Simulation summary

r²SCAN predicts that YNiRh (space group Imma) has a resistivity times mean free path along worst axis of 13.5 ×10⁻¹⁶ Ω m².